Computed values

| crystal | symmetry | method | remark | result |
|---|---|---|---|---|
| KMo3Se3 | P6_3/m | HSE06 + spin-orbit coupling | - | Seebeck coefficient S (undoped, DOS scattering, 600 K) -10 μV/K; Seebeck coefficient S (undoped, DOS scattering, 900 K) -5 μV/K |
| niobium(III) oxide | R-3 | r2SCAN + spin-orbit coupling | The undoped crystal's own electrons and holes change the coefficient by 10 μV/K or more up to 10¹⁸ per cm³ at 300 K, up to 10²⁰ at 600 K and up to 10²⁰ at 900 K, and the second set's often at heavier doping and lower temperature too. Those values hang on the gap, and on giving electrons and holes the same relaxation time. r2SCAN usually makes a gap too narrow. HSE06 gives these bands a gap of 0.49 eV | Seebeck coefficient S (undoped, DOS scattering, 300 K) 400 μV/K; Seebeck coefficient S (undoped, DOS scattering, 600 K) 207 μV/K; Seebeck coefficient S (undoped, DOS scattering, 900 K) 142 μV/K |
| Bi3InS6 | Cmc2_1 | HSE06 + spin-orbit coupling | - | Seebeck coefficient S (undoped, DOS scattering, 900 K) -651 μV/K |
| ordered Hg0.5Cd0.5Se | Cm | HSE06 + spin-orbit coupling | - | Seebeck coefficient S (undoped, DOS scattering, 300 K) -877 μV/K; Seebeck coefficient S (undoped, DOS scattering, 600 K) -420 μV/K; Seebeck coefficient S (undoped, DOS scattering, 900 K) -269 μV/K |
| AgCuIn2Te2Se2 | C2 | r2SCAN + spin-orbit coupling | The undoped crystal's own electrons and holes change the coefficient by 10 μV/K or more up to 10¹⁸ per cm³ at 300 K, up to 10¹⁹ at 600 K and up to 10²⁰ at 900 K, and the second set's often at heavier doping and lower temperature too. Those values, of which some even have their sign reversed, hang on the gap, and on giving electrons and holes the same relaxation time. r2SCAN usually makes a gap too narrow. HSE06 gives these bands a gap of 0.65 eV | Seebeck coefficient S (undoped, DOS scattering, 300 K) -205 μV/K; Seebeck coefficient S (undoped, DOS scattering, 600 K) -103 μV/K; Seebeck coefficient S (undoped, DOS scattering, 900 K) -73 μV/K |
| MgTa2S4 | Imm2 | HSE06 + spin-orbit coupling | - | Seebeck coefficient S (undoped, DOS scattering, 300 K) 251 μV/K; Seebeck coefficient S (undoped, DOS scattering, 600 K) 219 μV/K; Seebeck coefficient S (undoped, DOS scattering, 900 K) 180 μV/K |
| Ca4SbPO | I4mm | HSE06 + spin-orbit coupling | - | Seebeck coefficient S (undoped, DOS scattering, 900 K) -663 μV/K |
| Ba2Mg2Sb3 | C2/m | HSE06 + spin-orbit coupling | - | Seebeck coefficient S (undoped, DOS scattering, 600 K) 73 μV/K; Seebeck coefficient S (undoped, DOS scattering, 900 K) 95 μV/K |
| PtGeS3 | C2/m | r2SCAN + spin-orbit coupling | - | Seebeck coefficient S (undoped, DOS scattering, 900 K) -719 μV/K |
| Ca2AuN | Cmcm | r2SCAN + spin-orbit coupling | The undoped crystal's own electrons and holes change the coefficient by 10 μV/K or more up to 10²⁰ per cm³ at 300 K, up to 10²⁰ at 600 K and up to 10²¹ at 900 K, and the second set's often at heavier doping and lower temperature too. Those values, of which some even have their sign reversed, hang on the overlap, and on giving electrons and holes the same relaxation time. r2SCAN can close a real gap. HSE06 gives these bands no gap | Seebeck coefficient S (undoped, DOS scattering, 300 K) -46 μV/K; Seebeck coefficient S (undoped, DOS scattering, 600 K) -35 μV/K; Seebeck coefficient S (undoped, DOS scattering, 900 K) -35 μV/K |
| PdSnS | Pca21 | HSE06 + spin-orbit coupling | - | Seebeck coefficient S (undoped, DOS scattering, 300 K) -495 μV/K; Seebeck coefficient S (undoped, DOS scattering, 600 K) -261 μV/K; Seebeck coefficient S (undoped, DOS scattering, 900 K) -181 μV/K |
| ZnIn2TeSe3 | P1 | r2SCAN + spin-orbit coupling | - | Seebeck coefficient S (undoped, DOS scattering, 600 K) -962 μV/K; Seebeck coefficient S (undoped, DOS scattering, 900 K) -656 μV/K |
| Ca5Si3 | I4/mcm | r2SCAN + spin-orbit coupling | The undoped crystal's own electrons and holes change the coefficient by 10 μV/K or more up to 10²¹ per cm³ at 300 K, up to 10²¹ at 600 K and up to 10²¹ at 900 K, and the second set's often at heavier doping and lower temperature too. Those values, of which some even have their sign reversed, hang on the overlap, and on giving electrons and holes the same relaxation time. r2SCAN can close a real gap. HSE06 gives these bands no gap | Seebeck coefficient S (undoped, DOS scattering, 300 K) -88 μV/K; Seebeck coefficient S (undoped, DOS scattering, 600 K) -60 μV/K; Seebeck coefficient S (undoped, DOS scattering, 900 K) -58 μV/K |
| BaNiC2 | Amm2 | HSE06 + spin-orbit coupling | - | Seebeck coefficient S (undoped, DOS scattering, 600 K) 520 μV/K; Seebeck coefficient S (undoped, DOS scattering, 900 K) 314 μV/K |
| IrSbSe4 | C2/m | HSE06 + spin-orbit coupling | - | Seebeck coefficient S (undoped, DOS scattering, 600 K) 588 μV/K; Seebeck coefficient S (undoped, DOS scattering, 900 K) 424 μV/K |
| NaCl-type scandium arsenide | - | HSE06 + spin-orbit coupling | - | Seebeck coefficient S (undoped, DOS scattering, 300 K) -2 μV/K; Seebeck coefficient S (undoped, DOS scattering, 600 K) -3 μV/K; Seebeck coefficient S (undoped, DOS scattering, 900 K) -4 μV/K |
| Cu2ZnSnSe2S2 | Fmm2 | r2SCAN + spin-orbit coupling | The undoped crystal's own electrons and holes change the coefficient by 10 μV/K or more up to 10¹⁸ per cm³ at 300 K, up to 10¹⁹ at 600 K and up to 10²⁰ at 900 K, and the second set's often at heavier doping and lower temperature too. Those values, of which some even have their sign reversed, hang on the gap, and on giving electrons and holes the same relaxation time. r2SCAN usually makes a gap too narrow. HSE06 gives these bands a gap of 0.82 eV | Seebeck coefficient S (undoped, DOS scattering, 300 K) -227 μV/K; Seebeck coefficient S (undoped, DOS scattering, 600 K) -112 μV/K; Seebeck coefficient S (undoped, DOS scattering, 900 K) -76 μV/K |
| K3BaCu7S6 | C2/m | HSE06 + spin-orbit coupling | - | Seebeck coefficient S (undoped, DOS scattering, 600 K) -637 μV/K; Seebeck coefficient S (undoped, DOS scattering, 900 K) -506 μV/K |
| Au2SbS2 | C2/m | r2SCAN + spin-orbit coupling | The undoped crystal's own electrons and holes change the coefficient by 10 μV/K or more up to 10¹⁸ per cm³ at 600 K and up to 10¹⁹ at 900 K, and the second set's often at heavier doping and lower temperature too. Those values, of which some even have their sign reversed, hang on the gap, and on giving electrons and holes the same relaxation time. r2SCAN usually makes a gap too narrow. HSE06 gives these bands a gap of 1.18 eV | Seebeck coefficient S (undoped, DOS scattering, 600 K) -612 μV/K; Seebeck coefficient S (undoped, DOS scattering, 900 K) -463 μV/K |
| BeZnSn2As4 | I-42m | r2SCAN + spin-orbit coupling | The undoped crystal's own electrons and holes change the coefficient by 10 μV/K or more up to 10¹⁸ per cm³ at 600 K and up to 10¹⁹ at 900 K, and the second set's often at heavier doping and lower temperature too. Those values, of which some even have their sign reversed, hang on the gap, and on giving electrons and holes the same relaxation time. r2SCAN usually makes a gap too narrow. HSE06 gives these bands a gap of 0.73 eV | Seebeck coefficient S (undoped, DOS scattering, 300 K) -158 μV/K; Seebeck coefficient S (undoped, DOS scattering, 600 K) -269 μV/K; Seebeck coefficient S (undoped, DOS scattering, 900 K) -230 μV/K |
| BaAu2Se2 | I4_1/amd | r2SCAN + spin-orbit coupling | - | Seebeck coefficient S (undoped, DOS scattering, 900 K) -785 μV/K |
| ordered Mg0.2Hg0.8Se | I-4m2 | r2SCAN + spin-orbit coupling | The undoped crystal's own electrons and holes change the coefficient by 10 μV/K or more up to 10¹⁹ per cm³ at 300 K, up to 10²⁰ at 600 K and up to 10²⁰ at 900 K, and the second set's often at heavier doping and lower temperature too. Those values, of which some even have their sign reversed, hang on the gap, and on giving electrons and holes the same relaxation time. r2SCAN can close a real gap. HSE06 gives these bands a gap of 0.32 eV | Seebeck coefficient S (undoped, DOS scattering, 300 K) -52 μV/K; Seebeck coefficient S (undoped, DOS scattering, 600 K) -34 μV/K; Seebeck coefficient S (undoped, DOS scattering, 900 K) -30 μV/K |
| 3R-molybdenum disulfide | - | HSE06 + spin-orbit coupling | - | Seebeck coefficient S (undoped, DOS scattering, 900 K) 634 μV/K |
| Ba6Hf5S16 | I4/mmm | r2SCAN + spin-orbit coupling | The undoped crystal's own electrons and holes change the coefficient by 10 μV/K or more up to 10¹⁹ per cm³ at 900 K, and the second set's often at heavier doping and lower temperature too. Those values, of which some even have their sign reversed, hang on the gap, and on giving electrons and holes the same relaxation time. r2SCAN usually makes a gap too narrow. HSE06 gives these bands a gap of 1.32 eV | Seebeck coefficient S (undoped, DOS scattering, 600 K) -743 μV/K; Seebeck coefficient S (undoped, DOS scattering, 900 K) -495 μV/K |
| SrPtGe | P2_13 | r2SCAN + spin-orbit coupling | The undoped crystal's own electrons and holes change the coefficient by 10 μV/K or more up to 10²¹ per cm³ at 300 K, up to 10²¹ at 600 K and up to 10²¹ at 900 K, and the second set's often at heavier doping and lower temperature too. Those values hang on the overlap, and on giving electrons and holes the same relaxation time. HSE06 gives these bands no gap | Seebeck coefficient S (undoped, DOS scattering, 300 K) 0 μV/K; Seebeck coefficient S (undoped, DOS scattering, 600 K) 1 μV/K; Seebeck coefficient S (undoped, DOS scattering, 900 K) 3 μV/K |
| Bi4O4Se3 | Amm2 | r2SCAN + spin-orbit coupling | The undoped crystal's own electrons and holes change the coefficient by 10 μV/K or more up to 10¹⁹ per cm³ at 600 K and up to 10¹⁹ at 900 K, and the second set's often at heavier doping and lower temperature too. Those values hang on the gap, and on giving electrons and holes the same relaxation time. r2SCAN usually makes a gap too narrow. HSE06 gives these bands a gap of 0.71 eV | Seebeck coefficient S (undoped, DOS scattering, 600 K) 99 μV/K; Seebeck coefficient S (undoped, DOS scattering, 900 K) 95 μV/K |
| rock-salt scandium bismuthide | - | r2SCAN + spin-orbit coupling | The undoped crystal's own electrons and holes change the coefficient by 10 μV/K or more up to 10²¹ per cm³ at 300 K, up to 10²¹ at 600 K and up to 10²¹ at 900 K, and the second set's often at heavier doping and lower temperature too. Those values, of which some even have their sign reversed, hang on the overlap, and on giving electrons and holes the same relaxation time. r2SCAN can close a real gap. HSE06 gives these bands no gap | Seebeck coefficient S (undoped, DOS scattering, 300 K) 3 μV/K; Seebeck coefficient S (undoped, DOS scattering, 600 K) 6 μV/K; Seebeck coefficient S (undoped, DOS scattering, 900 K) 9 μV/K |
| cubic NiP2 | Pa-3 | r2SCAN + spin-orbit coupling | The undoped crystal's own electrons and holes change the coefficient by 10 μV/K or more up to 10²⁰ per cm³ at 300 K, up to 10²⁰ at 600 K and up to 10²¹ at 900 K, and the second set's often at heavier doping and lower temperature too. Those values hang on the overlap, and on giving electrons and holes the same relaxation time. r2SCAN can close a real gap. HSE06 gives these bands no gap | Seebeck coefficient S (undoped, DOS scattering, 300 K) 99 μV/K; Seebeck coefficient S (undoped, DOS scattering, 600 K) 83 μV/K; Seebeck coefficient S (undoped, DOS scattering, 900 K) 69 μV/K |
| CaAuScSe3 | P2_1/m | HSE06 + spin-orbit coupling | - | Seebeck coefficient S (undoped, DOS scattering, 300 K) -183 μV/K; Seebeck coefficient S (undoped, DOS scattering, 600 K) -92 μV/K; Seebeck coefficient S (undoped, DOS scattering, 900 K) -50 μV/K |
| SmMgTl | P-62m | r2SCAN + spin-orbit coupling | The undoped crystal's own electrons and holes change the coefficient by 10 μV/K or more up to 10²⁰ per cm³ at 300 K, up to 10²⁰ at 600 K and up to 10²¹ at 900 K, and the second set's often at heavier doping and lower temperature too. Those values, of which some even have their sign reversed, hang on the overlap, and on giving electrons and holes the same relaxation time. r2SCAN can close a real gap. In the DFT code and without spin-orbit coupling, HSE06 gives these bands no gap | Seebeck coefficient S (undoped, DOS scattering, 300 K) 1 μV/K; Seebeck coefficient S (undoped, DOS scattering, 600 K) 7 μV/K; Seebeck coefficient S (undoped, DOS scattering, 900 K) 12 μV/K |
| ordered Ga0.5Al0.5Te | P-6m2 | r2SCAN + spin-orbit coupling | The undoped crystal's own electrons and holes change the coefficient by 10 μV/K or more up to 10¹⁸ per cm³ at 900 K, and the second set's often at heavier doping and lower temperature too. Those values hang on the gap, and on giving electrons and holes the same relaxation time. r2SCAN usually makes a gap too narrow. HSE06 gives these bands a gap of 1.10 eV | Seebeck coefficient S (undoped, DOS scattering, 600 K) 416 μV/K; Seebeck coefficient S (undoped, DOS scattering, 900 K) 250 μV/K |
| ThGeTe | I4/mmm | HSE06 + spin-orbit coupling | - | Seebeck coefficient S (undoped, DOS scattering, 600 K) 11 μV/K |